Computed values

PET-OMAD-S (machine-learned potential) predicts that rhombohedral AuBa2Cu in R3m, #160 has a unit cell volume (hexagonal axes) of 455.6 Å³ and a number of atoms in the cell of 12. SCAN+rVV10 predicts that tetragonal AgCdCuSe4Si in I-4, #82 has a conventional cell volume (16 atoms) of 376.3 Å³. PBEsol gives tetragonal Ge2HfV2Zr in I4mm, #107 a unit-cell volume of 195.3 Å³ and a number of atoms in the cell of 12. PBEsol gives tetragonal O3Y2 in P4_2/mcm, #132 a volume of the unit cell (10 atoms) of 156.0 Å³.